According to r²SCAN, VW14Mo in No. 65 has a mean interband ε2 from 800 to 2500 nm of 24.
At the GGA-PBEsol level, Hf2NiGa in P4/mmm shows a volume of 16.5 Å³ per atom.
At the r2SCAN+U level, TlMgPuCl6 in No. 163 shows a nearest neighbours (Mg–Cl) of 2.52 Å, a nearest neighbours (Pu–Cl) of 2.74 Å and a nearest neighbours (Tl–Cl) of 3.22 Å.
At the r2SCAN+U level, InV(PO4)2 in C2/m shows a field gradient Vzz (In) of -11.5 ×10²¹ V/m², a field gradient's asymmetry (In) of 0.76, a quadrupole coupling size (In) of 215 MHz, a highest NQR line (In) of 34.1 MHz, a field gradient Vzz (V) of 8.26 ×10²¹ V/m² and a field gradient's asymmetry (V) of 0.34.
According to SevenNet-0 (machine-learned potential), K2MnFCl4 in No. 123 has an elastic constant C44 of 10.74 GPa, a Poisson's ratio (Hill average) of 0.287, a longitudinal speed of sound in a polycrystal of 3.664 km/s, a transverse speed of sound in a polycrystal of 2.003 km/s and an elastic Debye temperature of 223.2 K.
At the r2SCAN+U level, monoclinic FePO4 in P21/c shows a net moment of 0.00 μB per atom.
According to r²SCAN, LaY2In2 in P4/mbm has a net moment of 0.00 μB per atom.
According to r²SCAN, LaZrIn6 in P4/mmm has a quadrupole coupling size (Zr) of 17.5 MHz and a highest NQR line (Zr) of 5.24 MHz.